First-principles data

GaVO3 [P63/mmc] was studied in r²SCAN+U, where its net magnetic moment μ equals 0.4 Bohr magnetons per atom.

Within r²SCAN+rVV10, BiTe2 [P-3m1, #164] is found to have a net magnetic moment μ of 0.0 Bohr magnetons per atom.

Within DFT (PBEsol), FeRuRhGe [F-43m] is found to have a net magnetic moment μ of 1.1 Bohr magnetons per atom.

lead hexaselenohypodiphosphate (Pb2P2Se6) [P2_1/c, #14] was studied in r²SCAN+rVV10, where its net magnetic moment μ equals 0.0 Bohr magnetons per atom.

Within r²SCAN+rVV10, RbPa3S6 [P21/m] is found to have a net magnetic moment μ of 0.4 Bohr magnetons per atom.

Within HSEsol, Ba(SCN)Cl [P2_1/m, #11] is found to have a net magnetic moment μ of 0.0 Bohr magnetons per atom.

Within r²SCAN+U, Li6Cr2O7 [P-1, #2] is found to have a net magnetic moment μ of 0.0 Bohr magnetons per atom.

Cr4ZnGaN2 [P-6m2, #187] was studied in r2SCAN meta-GGA, where its net magnetic moment μ equals 0.0 Bohr magnetons per atom.

CoMnO3(OH) [Pm, #6] was studied in r²SCAN+rVV10, where its net magnetic moment μ equals 0.0 Bohr magnetons per atom.

Within HSE06 hybrid DFT, L12 VPd3 (+0.75% uniaxial strain along [111]) (remark: not the ground state; doubtful) is found to have a net magnetic moment μ of 0.5 Bohr magnetons per atom.

MgPtPuO6 [P-31c, #163] was studied in r2SCAN meta-GGA, where its net magnetic moment μ equals 0.0 Bohr magnetons per atom.

MnFe5 [Cmmm] was studied in r2SCAN meta-GGA, where its net magnetic moment μ equals 2.8 Bohr magnetons per atom.

Within r2SCAN meta-GGA, Hf3VC2Si2 [P3m1] is found to have a net magnetic moment μ of 0.1 Bohr magnetons per atom.

CsAlO(TeO3) [Pna2_1, #33] was studied in r2SCAN meta-GGA, where its net magnetic moment μ equals 0.0 Bohr magnetons per atom.

NiCu [Pm-3m, #221] was studied in AM05+SOC, where its net magnetic moment μ equals 0.0 Bohr magnetons per atom.

YSO (Y2SiO5) [C2/c, #15] was studied in HSE06 hybrid DFT, where its net magnetic moment μ equals 0.0 Bohr magnetons per atom.